Calculated properties

[r2SCAN] orthorhombic AlGa2Cu2Ba (space group Cmcm): magnitude of e²qQ/h at the Cu site = 8.84 MHz, highest Cu NQR frequency = 4.71 MHz, EFG V_zz (Ga) = -5.86 ×10²¹ V/m², EFG asymmetry parameter η at the Ga site = 0.55, magnitude of e²qQ/h at the Ga site = 24.2 MHz, highest Ga NQR frequency = 12.7 MHz
[r2SCAN+rVV10] triclinic C30H26MnN4O4S2 (space group P-1): magnitude of e²qQ/h at the S site = 34.5 MHz, highest S NQR frequency = 17.2 MHz